{"formula": "MnSn4Te5", "sg": "I4", "xc": "r²SCAN0", "remark": "other calculations of this phase find no net moment", "net magnetic moment [μB/formula unit]": 5.0}
{"formula": "AlCd2AgSe4", "sg": "#31", "xc": "r²SCAN", "total magnetic moment per formula unit [μB]": 0.00}
{"formula": "CuAgGe", "sg": "Pnma", "xc": "r²SCAN", "magnetic moment [μB/formula unit]": 0.00}
{"formula": "Ni13Nd3B2", "sg": "#191", "xc": "BLYP", "remark": "in its own antiferromagnetic order; 4f moments left out", "magnetic moment [μB per formula unit]": 0.00}
{"formula": "FeCoV", "sg": "#129", "xc": "LAK", "remark": "doubtful; another spin order may be lower", "magnetic moment [μB per formula unit]": 2.81}
{"formula": "InSbSe3", "sg": "#36", "xc": "r²SCAN+rVV10", "total magnetic moment [μB/formula unit]": 0.00}
{"formula": "Co5Fe", "sg": "#10", "xc": "GGA-PBEsol", "remark": "another spin order may be lower", "magnetic moment per formula unit [μB]": 10.68}
{"formula": "CoSr2O3Br", "sg": "#11", "xc": "r²SCAN+U+rVV10", "net magnetic moment [μB per formula unit]": 0.00}
{"formula": "UNCl", "sg": "#166", "xc": "r²SCAN+rVV10", "remark": "the magnetic order is undecided", "net moment [μB/formula unit]": 2.00}
{"formula": "La3AcSb2", "sg": "P-4m2", "xc": "GGA-PBEsol", "total spin moment [μB per formula unit]": 0.00}
{"formula": "ScSiO", "sg": "#129", "xc": "r²SCAN", "M_tot per f.u. [μ_B]": 0.00}
{"formula": "Ni2Co5Mn", "sg": "#139", "xc": "HSE", "remark": "another spin order may be lower", "magnetic moment per formula unit [μB]": 14.86}
{"formula": "Cu2MoTe4", "sg": "I-42m", "xc": "r²SCAN", "magnetic moment per formula unit [μB]": 0.00}
{"formula": "VRb2Cl4F", "sg": "#123", "xc": "r²SCAN+U", "total magnetic moment [μB per formula unit]": 0.00}
{"formula": "Ag4PtSe3", "sg": "P3", "xc": "r²SCAN+rVV10", "magnetic moment per formula unit [μB]": 0.00}
{"formula": "InCsSb4", "sg": "#62", "xc": "r²SCAN+rVV10", "total spin moment [μB per formula unit]": 0.00}
{"formula": "CrLi2F4", "sg": "#12", "xc": "r²SCAN+U", "magnetic moment [μB per formula unit]": 0.00}
{"formula": "PtCaP", "sg": "#26", "xc": "r²SCAN", "net moment per formula unit [μB]": 0.00}
{"formula": "UB", "sg": "#63", "xc": "GGA-PBE", "total magnetic moment [μB per formula unit]": 0.00}
{"formula": "MnTaRb2F6", "sg": "#225", "xc": "PBEsol+SOC", "remark": "doubtful: a reported test of magnetic order or of stability may not show what is said of it; another spin order may be lower", "total spin moment [μB/formula unit]": 2.09}
{"formula": "TiCrCN", "sg": "#160", "xc": "revTPSS", "remark": "not the ground state", "magnetic moment [μB per formula unit]": 2.15}
{"formula": "MnPbCs2Br6", "sg": "#164", "xc": "HSE", "remark": "other calculations of this phase find no net moment", "total spin moment [μB/formula unit]": 5.0}
{"formula": "AgKBr2", "sg": "#123", "xc": "r²SCAN", "total magnetic moment per formula unit [μB]": 0.00}
{"formula": "Sr2FeTaO6", "sg": "Fm-3m", "xc": "r²SCAN+U", "net moment per formula unit [μB]": 0.00}